DFT results

ScMg3 [P63/mmc, hexagonal]; r2SCAN meta-GGA; unit cell volume (Z = 2): 182.5 Å³